{"compound": "Rh2In2Sn", "space_group": "P-3m1", "method": "r2SCAN meta-GGA", "volume of the unit cell [Å³]": 95.58, "number of atoms in the cell": 5}